## Cr₄O₃F₉ (P1)
r²SCAN+U results
E_hull: 86 meV per atom
D_calc: 3.92 g cm⁻³

## C12H9Br2NO2S (P-1)
r²SCAN+rVV10 results
E_hull: 306 meV per atom
cohesive energy (E_coh): 4.92 eV per atom
D_calc: 2.08 g cm⁻³